a-B₂₇Co₆₃W₁₀ by r2SCAN meta-GGA (remark: a learned potential made the glass) → harmonic phonon specific heat at 100 K 0.180 J g⁻¹ K⁻¹, harmonic phonon specific heat at 150 K 0.256 J g⁻¹ K⁻¹, harmonic phonon specific heat at 200 K 0.305 J g⁻¹ K⁻¹, harmonic phonon specific heat at 250 K 0.337 J g⁻¹ K⁻¹, harmonic phonon specific heat at 300 K 0.359 J g⁻¹ K⁻¹, harmonic phonon specific heat at 400 K 0.384 J g⁻¹ K⁻¹
melt-quenched amorphous B₅N₃₅Ta₁₀Zr₅₀ by r2SCAN meta-GGA (remark: a learned potential made the glass; some cells are partly ordered) → harmonic phonon specific heat at 500 K 0.335 J g⁻¹ K⁻¹, harmonic phonon specific heat at 600 K 0.342 J g⁻¹ K⁻¹
melt-quenched amorphous SiO₂-La₂O₃-ZrO₂ (26.3 mol% ZrO₂ and 14.3 mol% La₂O₃, balance SiO₂) by r²SCAN+rVV10 (remark: a learned potential made the glass) → harmonic phonon specific heat at 500 K 0.602 J g⁻¹ K⁻¹, harmonic phonon specific heat at 600 K 0.631 J g⁻¹ K⁻¹
melt-quenched amorphous C₀.₆₃Si₀.₃₂H₀.₀₅ (density 2.841 g/cm³) by r²SCAN+rVV10 (remark: a learned potential made the glass) → harmonic phonon specific heat at 500 K 1.09 J g⁻¹ K⁻¹, harmonic phonon specific heat at 600 K 1.18 J g⁻¹ K⁻¹
melt-quenched amorphous ZnO-SnO₂-MgO (31 mol% SnO₂ and 11 mol% MgO, balance ZnO) by r²SCAN+rVV10 (remark: a learned potential made the glass) → harmonic phonon specific heat at 500 K 0.531 J g⁻¹ K⁻¹, harmonic phonon specific heat at 600 K 0.547 J g⁻¹ K⁻¹
melt-quenched amorphous Ge₀.₁Te₀.₆Se₀.₃ by r²SCAN+rVV10 (remark: a learned potential made the glass) → harmonic phonon specific heat at 500 K 0.229 J g⁻¹ K⁻¹, harmonic phonon specific heat at 600 K 0.230 J g⁻¹ K⁻¹
melt-quenched amorphous Al₂O₃-SiO₂-P₂O₅ (31.5 mol% Al₂O₃ and 8.4 mol% P₂O₅, balance SiO₂) by r²SCAN+rVV10 (remark: a learned potential made the glass) → harmonic phonon specific heat at 100 K 0.257 J g⁻¹ K⁻¹, harmonic phonon specific heat at 150 K 0.415 J g⁻¹ K⁻¹, harmonic phonon specific heat at 200 K 0.549 J g⁻¹ K⁻¹, harmonic phonon specific heat at 250 K 0.661 J g⁻¹ K⁻¹, harmonic phonon specific heat at 300 K 0.754 J g⁻¹ K⁻¹, harmonic phonon specific heat at 400 K 0.892 J g⁻¹ K⁻¹
melt-quenched amorphous Sn₀.₅₃Zn₀.₃In₀.₁₇O₁.₆₁₅ by r²SCAN+rVV10 (remark: a learned potential made the glass) → harmonic phonon specific heat at 500 K 0.459 J g⁻¹ K⁻¹, harmonic phonon specific heat at 600 K 0.474 J g⁻¹ K⁻¹
melt-quenched amorphous Si₀.₆₆Ca₀.₃₄OxNy (N/(N+O) = 0.26) by r²SCAN+rVV10 (remark: a learned potential made the glass) → harmonic phonon specific heat at 100 K 0.263 J g⁻¹ K⁻¹, harmonic phonon specific heat at 150 K 0.414 J g⁻¹ K⁻¹, harmonic phonon specific heat at 200 K 0.537 J g⁻¹ K⁻¹, harmonic phonon specific heat at 250 K 0.636 J g⁻¹ K⁻¹, harmonic phonon specific heat at 300 K 0.718 J g⁻¹ K⁻¹, harmonic phonon specific heat at 400 K 0.837 J g⁻¹ K⁻¹
melt-quenched amorphous N₂₁W₇₉ by r2SCAN meta-GGA (remark: a learned potential made the glass; some cells are partly ordered) → harmonic phonon specific heat at 500 K 0.160 J g⁻¹ K⁻¹, harmonic phonon specific heat at 600 K 0.162 J g⁻¹ K⁻¹
melt-quenched amorphous SiO₂-Al₂O₃-TiO₂-B₂O₃ (17.3 mol% TiO₂, 9.2 mol% Al₂O₃ and 6.4 mol% B₂O₃, balance SiO₂) by r²SCAN+rVV10 (remark: a learned potential made the glass; the cells have voids) → harmonic phonon specific heat at 500 K 0.962 J g⁻¹ K⁻¹, harmonic phonon specific heat at 600 K 1.02 J g⁻¹ K⁻¹
melt-quenched amorphous As₀.₂Se₀.₄S₀.₄ by r²SCAN+rVV10 (remark: a learned potential made the glass) → harmonic phonon specific heat at 500 K 0.407 J g⁻¹ K⁻¹, harmonic phonon specific heat at 600 K 0.411 J g⁻¹ K⁻¹
amorphous Co49Fe24Zr15Si12 by r2SCAN meta-GGA (remark: a learned potential made the glass) → harmonic phonon specific heat at 100 K 0.230 J g⁻¹ K⁻¹, harmonic phonon specific heat at 150 K 0.309 J g⁻¹ K⁻¹, harmonic phonon specific heat at 200 K 0.350 J g⁻¹ K⁻¹, harmonic phonon specific heat at 250 K 0.372 J g⁻¹ K⁻¹, harmonic phonon specific heat at 300 K 0.386 J g⁻¹ K⁻¹, harmonic phonon specific heat at 400 K 0.400 J g⁻¹ K⁻¹
melt-quenched amorphous AlOxNy (N/(N+O) = 0.4) by r²SCAN+rVV10 (remark: a learned potential made the glass) → harmonic phonon specific heat at 500 K 1.01 J g⁻¹ K⁻¹, harmonic phonon specific heat at 600 K 1.06 J g⁻¹ K⁻¹
melt-quenched amorphous Ga₂O₃-SnO₂ (42.9 mol% Ga₂O₃, balance SnO₂) by r²SCAN+rVV10 (remark: a learned potential made the glass) → harmonic phonon specific heat at 100 K 0.176 J g⁻¹ K⁻¹, harmonic phonon specific heat at 150 K 0.266 J g⁻¹ K⁻¹, harmonic phonon specific heat at 200 K 0.336 J g⁻¹ K⁻¹, harmonic phonon specific heat at 250 K 0.390 J g⁻¹ K⁻¹, harmonic phonon specific heat at 300 K 0.430 J g⁻¹ K⁻¹, harmonic phonon specific heat at 400 K 0.482 J g⁻¹ K⁻¹
a-B₁₆Fe₇₆Y₈ by r2SCAN meta-GGA (remark: a learned potential made the glass) → harmonic phonon specific heat at 100 K 0.236 J g⁻¹ K⁻¹, harmonic phonon specific heat at 150 K 0.325 J g⁻¹ K⁻¹, harmonic phonon specific heat at 200 K 0.376 J g⁻¹ K⁻¹, harmonic phonon specific heat at 250 K 0.407 J g⁻¹ K⁻¹, harmonic phonon specific heat at 300 K 0.427 J g⁻¹ K⁻¹, harmonic phonon specific heat at 400 K 0.450 J g⁻¹ K⁻¹